Calculated properties

| Crystal | Space group | Case | Method | Remark | Result |
|---|---|---|---|---|---|
| RbBaSiO<sub>3</sub>(OH) | P2<sub>1</sub> | - | DFT (r2SCAN) | - | formation energy -2.6 eV per atom |
| HoScS3 | Pnma | - | DFT (r2SCAN) | - | distance to the next valence band 0.10 eV |
| HfZrTiNi<sub>3</sub>PdAs<sub>4</sub> | Pm | - | DFT (r2SCAN) | - | formation energy -0.8 eV per atom |
| AuPd<sub>2</sub>Al<sub>4</sub> | Cmmm | - | r2SCAN+SOC | - | density of states within about 0.2 eV of the Fermi level 0.264 states/eV per atom |
| BaGaPaO<sub>5</sub> | C2/c | - | DFT (r2SCAN) | - | electron density of states mass 22 m_e; effective density of conduction states at 300 K 2.5e+21 per cm³; distance to the next conduction band 0.00 eV; hole mass 2.4 m_e; hole density of states mass 3.8 m_e; effective density of valence states at 300 K 1.9e+20 per cm³ |
| ordered AuSe<sub>0.5</sub>S<sub>0.5</sub> | Cm | - | r2SCAN+rVV10 | without LO-TO splitting | highest zone-center phonon 336 cm⁻¹ |
| BiRuS | P21/c | - | DFT (r2SCAN) | without LO-TO splitting | highest zone-center phonon 397 cm⁻¹ |
| MgIn<sub>2</sub>Se<sub>4</sub> | R-3m | at a temperature of 300 K | r2SCAN+rVV10 | - | median free path (heat carriers) 47 nm; median speed (heat carriers) 1.8 km/s; median lifetime (heat carriers) 25 ps |